Simulation summary

Crystal & Space group & System & Method & Remark & Result \\
\hline
RbCrO3Cl & P2_1/c & - & r²SCAN & - & EFG Vzz (Rb) 2.60 ×10²¹ V/m²; asymmetry parameter of the electric field gradient at Rb 0.87; Rb quadrupolar coupling constant CQ (absolute value) 8.41 MHz; Rb NQR frequency ν_NQR (highest line) 4.71 MHz; EFG Vzz (Cr) 5.96 ×10²¹ V/m²; asymmetry parameter of the electric field gradient at Cr 0.10 \\
Cu2HgSiSe4 & Pmn2_1 & excess electron self-trapped as a small polaron & r²SCAN & no self-trapped carrier was found & polaron stabilization energy 0.00 eV \\